Simulation summary

monoclinic Hg2GaAlCl4 (No. 8) by r²SCAN → unit cell volume 470.0 Å³, number of formula units Z 2
BeHfSi (P63/mmc) by PET-MAD-S 1.6 (machine-learned potential) → volume of the conventional unit cell (6 atoms) 83.43 Å³, volume per atom 13.91 Å³
monoclinic GdCrRuO6 (No. 9) by r²SCAN+U → volume of the conventional unit cell (Z = 4) 437.4 Å³, volume per atom 12.15 Å³
La3RhIn3Sn2 (P-62m) by PET-MAD-S 1.6 (machine-learned potential) → unit cell volume 242.8 Å³, number of formula units Z 1
orthorhombic Hf4AuSiC2 (No. 38) by PET-OMat-S (machine-learned potential) → volume of the conventional unit cell (Z = 2) 257.1 Å³
hexagonal NaBeAs (No. 187) by HSE06 → unit cell volume 57.30 Å³, number of atoms in the cell 3
AlB2-type HoB2 by MACE-MPA-0 (machine-learned potential) → volume of the conventional unit cell (3 atoms) 35.07 Å³
tetragonal CaLaSe2 (No. 141) by GGA-PBEsol → unit cell volume 420.8 Å³, number of atoms in the cell 16
orthorhombic W2Ag (No. 69) by LDA → volume of the conventional unit cell 187.7 Å³, number of atoms in the cell 12, volume per atom 15.64 Å³
tetragonal FePt2Pd (No. 123) by GGA-PBEsol (remark: not the ground state) → conventional cell volume 56.85 Å³, number of formula units Z 1
monoclinic Mn2Si(P2O7)2 (No. 15) by r²SCAN+U → unit cell volume 1050 Å³, number of formula units Z 4
monoclinic Sc2Hf2O7 (No. 12) by r²SCAN → volume of the conventional unit cell (22 atoms) 318.8 Å³
PdPtGe (P63mc) by optB88-vdW → conventional cell volume 100.3 Å³, number of atoms in the cell 6
TiSnS2Se2 (P3m1) by MACE-MPA-0+D3(BJ) (machine-learned potential) → unit-cell volume 133.6 Å³, number of formula units Z 1
alpha-quartz GeO2 by rigid-ion Morse (force field) → volume of the conventional unit cell (Z = 3) 149.6 Å³
YCu4Ag (F-43m) by GAM → volume of the conventional unit cell 388.7 Å³, number of atoms in the cell 24
tetragonal ScIn3S6 (No. 141) by r²SCAN+rVV10 → cell volume (Z = 8) 1873 Å³, volume per atom 23.41 Å³
tetragonal Mo4TcGeB2 (No. 140) by r²SCAN → cell volume V 405.4 Å³, number of atoms in the cell 32, volume per atom 12.67 Å³
triclinic SnSi3 (No. 1) by r²SCAN → volume of the conventional unit cell (12 atoms) 255.8 Å³, volume per atom 21.32 Å³
orthorhombic K4Zn2SnSi (No. 38) by r²SCAN → volume of the conventional unit cell 529.0 Å³, number of atoms in the cell 16, volume per atom 33.06 Å³
trigonal AlBP2 (No. 156) by rVV10 → unit-cell volume (8 atoms) 123.6 Å³, volume per atom 15.44 Å³
cubic NiSi2 (No. 225) by SevenNet-0 (machine-learned potential) → conventional cell volume (Z = 4) 160.8 Å³, volume per atom 13.40 Å³
orthorhombic MnCoAs (No. 62) by GGA-PBE → unit-cell volume (Z = 4) 154.2 Å³
cubic MgCuIn (No. 216) by PET-OMat-S (machine-learned potential) → volume of the conventional unit cell 246.3 Å³, number of atoms in the cell 12